First-principles data

PaNpVO₆ [P3̄1c] was studied in r2SCAN+U, where its first-neighbor distance r(V–O) equals 2.03 Å, its first-neighbor distance r(Pa–O) equals 2.18 Å and its first-neighbor distance r(Np–O) equals 2.28 Å.

KClF6 [R-3] was studied in DFT (PBEsol) (remark: without LO-TO splitting), where its highest optical phonon frequency at Γ equals 582 1/cm.

Within r2SCAN meta-GGA, BaSi₇P₁₀ [P1] (at a temperature of 600 K) is found to have a lattice thermal conductivity κ_L of an individual 100 nm crystallite along the a axis of 1.9 W m-1 K-1, an intragranular κ_lat along the b axis (grain size 100 nm) of 1.5 W m-1 K-1 and a lattice thermal conductivity κ_L of an individual 100 nm crystallite along the c axis of 1.4 W m-1 K-1.

Within DFT (PBEsol), Ba₂V₃O₉ [P2₁] (remark: without LO-TO splitting) is found to have a highest optical phonon frequency at Γ of 913 1/cm.